La2YMnS5 (#36) | HSE06 | calculated band gap 0.0 eV
BaMg5Bi4 (P-3m1), (10-12) surface, ending in Mg over Mg and Bi | r2SCAN+rVV10 | surface energy 0.5 J/m2
TaNbO2N2 (C2/m) | r²SCAN | net moment 0.0 μB/atom
TaPd (#129) | EAM (force field) (remark: doubtful: it relaxed to a cell whose proportions differ from the given one's by over 8%; without LO-TO splitting) | top optical phonon 163 cm-1
Ba2EuSbO6 (#225) | r2SCAN0 | energy of formation -2.8 eV/atom
NiPdPt2O6 (Cmmm) | r2SCAN+U and HSE06 | static permittivity 11
Sr2Pt4GeAs3 (#115) | r²SCAN | reflectance (450 nm) 39 % | reflectance (550 nm) 45 % | reflectance (633 nm) 54 % | reflectance (650 nm) 54 %
Co4SiSb2 (#194) | r²SCAN | density 8.33 g/cm³ | energy above competing phases 107 meV/atom | cohesive energy 4.18 eV/atom | states at Fermi level 0.42 per eV per atom
LuAuSi (P-6m2), holes | r2SCAN + spin-orbit coupling (remark: The undoped crystal's own electrons and holes change the coefficient by 10 μV/K or more up to 10²⁰ per cm³ at 300 K, up to 10²⁰ at 600 K and up to 10²¹ at 900 K, and the second set's often at heavier doping and lower temperature too. Those values, of which some even have their sign reversed, hang on the overlap, and on giving electrons and holes the same relaxation time. r2SCAN can close a real gap. HSE06 gives these bands no gap) | Seebeck coefficient at 600 K (doping 1e+18 per cm³) -18 μV/K | Seebeck coefficient at 600 K (doping 1e+19 per cm³) -18 μV/K | Seebeck coefficient at 600 K (doping 1e+20 per cm³) -15 μV/K | Seebeck coefficient at 600 K (doping 1e+21 per cm³) 6 μV/K
LaIr3Si7(0001) (#167), terminated by a half layer of La over 3 Si | r²SCAN | tensile surface stress averaged over directions 2.2 N/m
Mg2WB6 (#191) | r²SCAN | nearest neighbours (B–B) 1.74 Å | nearest neighbours (W–B) 2.41 Å | nearest neighbours (Mg–B) 2.43 Å
chalcopyrite ZnGeSb2 (I-42d) | HSEsol | energy of formation 0.0 eV/atom
CeS2Br2 (C2/m) | r2SCAN+rVV10 | bulk modulus 15 GPa
AgBiP2S6 (#2) | HSE06 + spin-orbit coupling | undoped Seebeck coefficient with scattering by density of states (900 K) -795 μV/K
Ti3IrO8 (#113) | r2SCAN+U | largest atomic moment 0.42 μB
Mn3Co4Sb (#139) | r²SCAN | volume 12 Å³/atom